First-principles data

We ran DFT-r2SCAN on Y3Co8Ni [R-3m] and found that its crystallographic density Dx is 7.50 g cm⁻³.